r2SCAN+D3(BJ) run on Mo3VS5Se3 [Pm], neutral V-on-Se antisite (site 2 of 3), 24-atom cell (remark: doubtful) finished: mean outward relaxation of the nearest neighbours around the defect = 0.206 Å, maximum host-atom displacement = 0.707 Å
r2SCAN run on Y4Rh3Pt [P4/mmm], neutral vacancy on the Rh sublattice (VRh) (site 2 of 3), cell size N_atoms = 32 finished: mean outward relaxation of the nearest neighbours around the defect = 0.000 Å, maximum host-atom displacement = 0.006 Å
r2SCAN run on InGa7N7As [Pm], neutral vacancy on the N sublattice (VN) (site 3 of 7), cell size N_atoms = 32 finished: mean outward relaxation of the nearest neighbours around the defect = -0.120 Å, maximum host-atom displacement = 0.641 Å
r2SCAN run on Ta2W3Mo2 [C2/m], neutral vacancy on the W sublattice (VW) (next to 2 Mo, 4 Ta and 2 W), cell size N_atoms = 28 finished: mean outward relaxation of the nearest neighbours around the defect = -0.051 Å, maximum host-atom displacement = 0.077 Å
r2SCAN run on Mg2La [P63/mmc], neutral La-on-Mg antisite defect (LaMg) (site 2 of 2), cell size N_atoms = 36 finished: mean outward relaxation of the nearest neighbours around the defect = 0.119 Å, maximum host-atom displacement = 0.186 Å
PBEsol run on CrMn2Si [P4/mmm], neutral Si vacancy, 32-atom cell finished: mean outward relaxation of the nearest neighbours around the defect = -0.003 Å, maximum host-atom displacement = 0.047 Å
r2SCAN run on Rb2CuTaS4 [Fddd], neutral vacancy on the S sublattice (VS), cell size N_atoms = 32 finished: mean outward relaxation of the nearest neighbours around the defect = -0.077 Å, maximum host-atom displacement = 0.592 Å
r2SCAN run on SrLa5In6 [Immm], neutral La-on-In antisite defect (LaIn) (next to 6 In, 6 La and 2 Sr), cell size N_atoms = 24 finished: mean outward relaxation of the nearest neighbours around the defect = -0.002 Å, maximum host-atom displacement = 0.259 Å